DFT results

[r2SCAN+rVV10] Al2GeSe (space group I-42d): lattice thermal conductivity κa at 300 K from r2SCAN BTE calculations = 24.37 W/(m·K), b-axis κl at T = 300 K obtained by solving the BTE with the r²SCAN functional = 24.37 W/(m·K), r2SCAN BTE lattice thermal conductivity along c at 300 K = 22.77 W/(m·K), MFP below which phonons contribute 50% of κ_lat at 300 K (r²SCAN, BTE) = 261.6 nm, isotopically pure average lattice thermal conductivity at 300 K (r2SCAN, BTE) = 25.35 W/(m·K), 4ph scattering rate Γ_4ph normalised by the total rate for heat-carrying modes at 300 K (BTE with r2SCAN force constants) = 9.9 %
[r2SCAN meta-GGA] Ga₂SiTe (space group I4̄2d): lattice thermal conductivity κa at 300 K from r2SCAN BTE calculations = 12.30 W/(m·K), b-axis κl at T = 300 K obtained by solving the BTE with the r²SCAN functional = 12.30 W/(m·K), r2SCAN BTE lattice thermal conductivity along c at 300 K = 10.91 W/(m·K), MFP below which phonons contribute 50% of κ_lat at 300 K (r²SCAN, BTE) = 155.9 nm, isotopically pure average lattice thermal conductivity at 300 K (r2SCAN, BTE) = 12.23 W/(m·K), 4ph scattering rate Γ_4ph normalised by the total rate for heat-carrying modes at 300 K (BTE with r2SCAN force constants) = 9.3 %
[r2SCAN meta-GGA] Ag₂AlBO₄ (space group I4̄): lattice thermal conductivity κa at 300 K from r2SCAN BTE calculations = 3.12 W/(m·K), b-axis κl at T = 300 K obtained by solving the BTE with the r²SCAN functional = 3.12 W/(m·K), r2SCAN BTE lattice thermal conductivity along c at 300 K = 2.63 W/(m·K), MFP below which phonons contribute 50% of κ_lat at 300 K (r²SCAN, BTE) = 8.7 nm, isotopically pure average lattice thermal conductivity at 300 K (r2SCAN, BTE) = 2.97 W/(m·K), 4ph scattering rate Γ_4ph normalised by the total rate for heat-carrying modes at 300 K (BTE with r2SCAN force constants) = 27.8 %
[r2SCAN meta-GGA] Sc₂MoO₆ (space group P4₂/mnm): lattice thermal conductivity κa at 300 K from r2SCAN BTE calculations = 6.97 W/(m·K), b-axis κl at T = 300 K obtained by solving the BTE with the r²SCAN functional = 6.97 W/(m·K), r2SCAN BTE lattice thermal conductivity along c at 300 K = 7.22 W/(m·K), MFP below which phonons contribute 50% of κ_lat at 300 K (r²SCAN, BTE) = 14.7 nm, isotopically pure average lattice thermal conductivity at 300 K (r2SCAN, BTE) = 7.10 W/(m·K), 4ph scattering rate Γ_4ph normalised by the total rate for heat-carrying modes at 300 K (BTE with r2SCAN force constants) = 12.6 %